DFT results

tetragonal HfCoRu2C (#123) by r²SCAN → intraband plasma frequency 2.91 eV, rms Fermi velocity ⟨v_F²⟩^(1/2) 4.03 ×10⁵ m/s, figure of merit ρ_0λ 24.7 ×10⁻¹⁶ Ω m², minimum plasma energy ħω_p 2.59 eV, maximum plasma frequency 3.05 eV, resistivity × MFP along the best axis 22.4 ×10⁻¹⁶ Ω m²
triclinic Pd4Cu5Sb (#2) by r²SCAN → intraband plasma frequency 4.86 eV, rms Fermi velocity ⟨v_F²⟩^(1/2) 6.64 ×10⁵ m/s, figure of merit ρ_0λ 14.5 ×10⁻¹⁶ Ω m², minimum plasma energy ħω_p 3.87 eV, maximum plasma frequency 5.99 eV, resistivity × MFP along the best axis 9.97 ×10⁻¹⁶ Ω m²